Q: What does DFT-r2SCAN give for BaPtSn₃ (I4mm)?
A: The unit-cell volume is 271.5 Å³ and the number of atoms in the cell is 10.

Q: What does r2SCAN+rVV10 give for CdAt (P-3m1)?
A: The unit-cell volume (Z = 2) is 158.5 Å³ and the volume per atom is 39.62 Å³.

Q: What does DFT-r2SCAN give for HoFe2Ge2 (I4/mmm)?
A: The unit-cell volume is 165.0 Å³ and the number of formula units Z is 2.

Q: What does DFT (LDA) give for In₂TeS (Ima2)?
A: The unit-cell volume (16 atoms) is 423.7 Å³ and the volume per atom is 26.48 Å³.

Task: estimate the DFT-r2SCAN result for LiSc₂Os (Fm-3m).
Answer: unit-cell volume (Z = 4) 276.0 Å³

Q: What does HSE06+D3 give for BiInSe₃ (R3m)?
A: The unit-cell volume (hexagonal axes) is 421.1 Å³, the number of formula units Z is 3 and the volume per atom is 28.07 Å³.

Q: What does GFN1-xTB (tight binding) give for Ga6As5Sb (Pmm2)?
A: The unit-cell volume (Z = 1) is 298.7 Å³ and the volume per atom is 24.89 Å³.

Q: What does PET-OMAD-S (machine-learned potential) give for Ba₃Sr₃As₄P₂ (P-62m)?
A: The unit-cell volume (12 atoms) is 377.7 Å³ and the volume per atom is 31.48 Å³.

Q: What does PET-MAD-S 1.6 (machine-learned potential) give for TaSbO₅ (I4mm)?
A: The unit-cell volume (14 atoms) is 256.2 Å³.

Q: What does MACE-MPA-0 (machine-learned potential) give for BaSeS (Cc)?
A: The unit-cell volume is 392.1 Å³ and the number of formula units Z is 4.

Q: What does r2SCANh give for Be₄Ga₂Ge₃SiN₁₀ (C2)?
A: The unit-cell volume is 1127 Å³ and the number of formula units Z is 6.

Q: What does DFT-HSE06 give for Pd4Ag2Hg (Immm)?
A: The unit-cell volume (14 atoms) is 230.0 Å³.

Q: What does PET-OMat-S+D3(BJ) (machine-learned potential) give for IF₅ (Cmc2₁)?
A: The unit-cell volume is 407.4 Å³, the number of formula units Z is 4 and the volume per atom is 16.98 Å³.

Q: What does DFT-r2SCAN give for AcCdInO₄ (Pca2₁)?
A: The unit-cell volume is 413.6 Å³ and the number of atoms in the cell is 28.

Q: What does DFT-HSE06 give for AlLaNi2As2 (P-3m1)?
A: The unit-cell volume is 99.74 Å³, the number of atoms in the cell is 6 and the volume per atom is 16.62 Å³.

Task: estimate the r2SCAN+rVV10 result for CsLiHf₂S₅ (C2/m).
Answer: unit-cell volume 2659 Å³ and number of atoms in the cell 108